First-principles data

Li2CdZrF8 [I-4]
functional: r2SCAN with spin–orbit coupling
valence spin splitting: 16 meV
conduction spin splitting: 0.00 meV

Ag2HfS3 [Cmce]
functional: r2SCAN with spin–orbit coupling
valence spin splitting: 0.00 meV
valence spin splitting coefficient α: 0.00 eV Å
conduction spin splitting: 0.00 meV
conduction spin splitting coefficient α: 0.00 eV Å

Li3Ga(BO3)2 [P-1]
functional: r2SCAN with spin–orbit coupling
valence spin splitting: 0.00 meV
valence spin splitting coefficient α: 0.00 eV Å
conduction spin splitting: 0.00 meV
conduction spin splitting coefficient α: 0.00 eV Å

C16H8F6O6S2 [P-1]
functional: r2SCAN with spin–orbit coupling
valence spin splitting: 0.00 meV
valence spin splitting coefficient α: 0.00 eV Å
conduction spin splitting: 0.00 meV
conduction spin splitting coefficient α: 0.00 eV Å

C8H10N4O2 [P-1]
functional: r2SCAN with spin–orbit coupling
valence spin splitting: 0.00 meV
valence spin splitting coefficient α: 0.00 eV Å
conduction spin splitting: 0.00 meV
conduction spin splitting coefficient α: 0.00 eV Å

In2HfBr6 [R-3]
functional: r2SCAN with spin–orbit coupling
valence spin splitting: 0.00 meV
valence spin splitting coefficient α: 0.00 eV Å
conduction split off energy: 0.25 eV
conduction spin splitting: 0.00 meV
conduction spin splitting coefficient α: 0.00 eV Å

CsLiHfF6 [P-31c]
functional: r2SCAN with spin–orbit coupling
valence spin splitting: 0.00 meV
valence spin splitting coefficient α: 0.00 eV Å
conduction spin splitting: 0.00 meV
conduction spin splitting coefficient α: 0.00 eV Å

NH4PbCl3 [R3]
functional: r2SCAN with spin–orbit coupling
valence spin splitting: 0.00 meV
valence spin splitting coefficient α: 0.07 eV Å
conduction spin splitting: 890 meV
conduction spin splitting coefficient α: 2.8 eV Å

Ba9As4S15 [R3m]
functional: r2SCAN with spin–orbit coupling
valence spin splitting: 0.00 meV
conduction spin splitting: 1 meV

CeTh3O8 [Pm-3m]
functional: r2SCAN with spin–orbit coupling
valence spin splitting: 0.00 meV
valence spin splitting coefficient α: 0.00 eV Å
conduction spin splitting: 0.00 meV
conduction spin splitting coefficient α: 0.00 eV Å

LiAlS3O6Cl4 [Pnma]
functional: r2SCAN with spin–orbit coupling
valence spin splitting: 0.00 meV
valence spin splitting coefficient α: 0.00 eV Å
conduction spin splitting: 0.00 meV
conduction spin splitting coefficient α: 0.00 eV Å

RbNaInF5 [C2/c]
functional: r2SCAN with spin–orbit coupling
valence spin splitting: 0.00 meV
valence spin splitting coefficient α: 0.00 eV Å
conduction spin splitting: 0.00 meV
conduction spin splitting coefficient α: 0.00 eV Å

LiScGe2O6 [P2_1/c]
functional: r2SCAN with spin–orbit coupling
valence spin splitting: 0.00 meV
valence spin splitting coefficient α: 0.00 eV Å
conduction spin splitting: 0.00 meV
conduction spin splitting coefficient α: 0.00 eV Å

C15H18N2O2 [P1]
functional: r2SCAN with spin–orbit coupling
valence spin splitting: 0.00 meV
conduction spin splitting: 0.00 meV

Rb5CuSb2 [R-3m]
functional: r2SCAN with spin–orbit coupling
valence spin splitting: 0.00 meV
valence spin splitting coefficient α: 0.00 eV Å
conduction spin splitting: 0.00 meV
conduction spin splitting coefficient α: 0.00 eV Å

Tl2GeAs2S6 [P-3]
functional: r2SCAN with spin–orbit coupling
valence spin splitting: 0.00 meV
valence spin splitting coefficient α: 0.00 eV Å
conduction spin splitting: 0.00 meV
conduction spin splitting coefficient α: 0.00 eV Å

Cs4AuCl3 [Cmmm]
functional: r2SCAN with spin–orbit coupling
valence spin splitting: 0.00 meV
valence spin splitting coefficient α: 0.00 eV Å
conduction spin splitting: 0.00 meV
conduction spin splitting coefficient α: 0.00 eV Å

Rb2ZrBr8 [C2/m]
functional: r2SCAN with spin–orbit coupling
valence spin splitting: 0.00 meV
valence spin splitting coefficient α: 0.00 eV Å
conduction spin splitting: 0.00 meV
conduction spin splitting coefficient α: 0.00 eV Å

C10H12Br2O4 [P2_1/c]
functional: r2SCAN with spin–orbit coupling
valence spin splitting: 0.00 meV
valence spin splitting coefficient α: 0.00 eV Å
conduction spin splitting: 0.00 meV
conduction spin splitting coefficient α: 0.00 eV Å

Pb5SeS4 [C2/m]
functional: r2SCAN with spin–orbit coupling
valence spin splitting: 0.00 meV
valence spin splitting coefficient α: 0.00 eV Å
conduction spin splitting: 0.00 meV
conduction spin splitting coefficient α: 0.00 eV Å

TlIn5Br6 [C2/m]
functional: r2SCAN with spin–orbit coupling
valence spin splitting: 0.00 meV
valence spin splitting coefficient α: 0.00 eV Å
conduction spin splitting: 0.00 meV
conduction spin splitting coefficient α: 0.00 eV Å

C9H6FNO3S [P-1]
functional: r2SCAN with spin–orbit coupling
valence spin splitting: 0.00 meV
valence spin splitting coefficient α: 0.00 eV Å
conduction spin splitting: 0.00 meV
conduction spin splitting coefficient α: 0.00 eV Å

ZnMoPoO6 [P2_12_12]
functional: r2SCAN with spin–orbit coupling
valence spin splitting: 22 meV
conduction spin splitting: 29 meV
conduction spin splitting coefficient α: 0.33 eV Å

Li3VO4·8H2O [Pc]
functional: r2SCAN with spin–orbit coupling
valence spin splitting: 0.00 meV
conduction spin splitting: 0.00 meV